Calculations on orthorhombic CuS in #63 with r2SCAN yield a cell volume V of 402.0 Å³ and a number of formula units Z of 12.
With PBE+D3, we obtain for tolbachite (CuCl2) in C2/m a cell volume V (Z = 2) of 130.2 Å³.
Calculations on Nb2 Se1 Te1 in #156 with r²SCAN+rVV10 yield a cell volume V of 252.0 Å³ and a number of formula units Z of 3.
With BLYP, we obtain for GeSiO4 in Cc a cell volume V (24 atoms) of 370.6 Å³.
Calculations on Ir1 Pd1 Si2 in #11 with LDA yield a cell volume V (8 atoms) of 113.7 Å³.
Calculations on In1 Sb2 Zn2 in #139 with r²SCAN+rVV10 yield a cell volume V (Z = 2) of 245.2 Å³.
Calculations on B4 Hf1 Nb1 in #191 with PET-OMAD-S (machine-learned potential) yield a cell volume V (6 atoms) of 56.33 Å³ and a volume per atom of 9.389 Å³.
With r2SCAN, we obtain for Cs2Na2HgP2 in R-3m a cell volume V (hexagonal axes, 21 atoms) of 756.7 Å³.
Calculations on Al4 Co1 Sc3 in #229 with MS-B86bl yield a cell volume V (Z = 2) of 289.5 Å³.
Calculations on Al1 La2 N5 Sc2 in #160 with HSE06 yield a cell volume V (hexagonal axes, 30 atoms) of 398.2 Å³.
With r2SCAN, we obtain for F6 Hf1 Li2 in #162 a cell volume V (9 atoms) of 97.74 Å³ and a volume per atom of 10.86 Å³.
Calculations on As1 P5 Si2 W2 in #156 with rev-vdW-DF2 yield a cell volume V of 184.3 Å³ and a number of atoms in the cell of 10.
With PBEsol, we obtain for Lu3 O1 Zr1 in #221 a cell volume V of 101.4 Å³, a number of formula units Z of 1 and a volume per atom of 20.27 Å³.
Calculations on SbOBr in P4/nmm with r²SCAN+D3(BJ) yield a cell volume V (6 atoms) of 118.4 Å³.
Calculations on Ir1 La4 Se3 in #166 with r²SCAN+rVV10 yield a cell volume V (hexagonal axes, Z = 3) of 671.5 Å³.
With PBEsol, we obtain for Hf3 Se1 Te2 in #155 (remark: doubtful) a cell volume V (hexagonal axes) of 384.9 Å³ and a number of atoms in the cell of 18.
With r2SCAN, we obtain for Rh2ZrAl in Fm-3m a cell volume V of 249.6 Å³ and a number of atoms in the cell of 16.
Calculations on C1 Ge1 Si7 Sn1 in #8 with HSE06 yield a cell volume V of 383.5 Å³, a number of atoms in the cell of 20 and a volume per atom of 19.17 Å³.
With r²SCAN+D3(BJ), we obtain for Pd1 Zn1 Zr4 in #123 a cell volume V of 118.6 Å³, a number of formula units Z of 1 and a volume per atom of 19.77 Å³.
With PET-OMAD-S+D3(BJ) (machine-learned potential), we obtain for C7H5N in #7 a cell volume V of 252.7 Å³ and a number of atoms in the cell of 26.
Calculations on F1 In4 O6 in #215 with r²SCAN+rVV10 yield a cell volume V of 137.5 Å³ and a number of formula units Z of 1.
With r²SCAN+U, we obtain for Ba2 Nb1 Ni1 O6 in #194 a cell volume V (Z = 8) of 1062 Å³ and a volume per atom of 13.27 Å³.
With revTPSS, we obtain for Ru1 Ta1 W4 in #99 a cell volume V of 93.78 Å³ and a number of formula units Z of 1.
With r2SCAN, we obtain for Hg2 Pd5 Y1 in #139 a cell volume V (16 atoms) of 279.2 Å³ and a volume per atom of 17.45 Å³.
With r²SCAN+U, we obtain for Ga1 In1 Mn1 O4 in #74 a cell volume V of 331.0 Å³ and a number of formula units Z of 4.
With HSE06, we obtain for B3 In1 P3 Sb1 in #156 a cell volume V of 128.9 Å³ and a number of atoms in the cell of 8.
With r2SCAN, we obtain for Al1 Co1 La3 S7 in #173 a cell volume V of 547.0 Å³, a number of atoms in the cell of 24 and a volume per atom of 22.79 Å³.
With r2SCAN, we obtain for S1 Zr1 in #186 a cell volume V of 87.04 Å³, a number of atoms in the cell of 4 and a volume per atom of 21.76 Å³.
Calculations on Al2 Ge1 Te4 in #166 with r²SCAN+D3(BJ) yield a cell volume V (hexagonal axes) of 580.3 Å³ and a number of formula units Z of 3.
With EAM (force field), we obtain for C11b CuZr2 (remark: doubtful: it relaxed to a cell whose proportions differ from the given one's by over 8%) a cell volume V of 110.5 Å³ and a number of formula units Z of 2.
Calculations on zinc-blende SiGe with r2SCAN yield a cell volume V of 171.2 Å³ and a number of formula units Z of 4.
With r²SCAN+rVV10, we obtain for Nb2N3 in P-4m2 a cell volume V (5 atoms) of 51.15 Å³.